When SrPtSb (P$\bar{6}$m2) is calculated with r2SCAN+rVV10, the states at the Fermi level is 0.45 per eV per atom.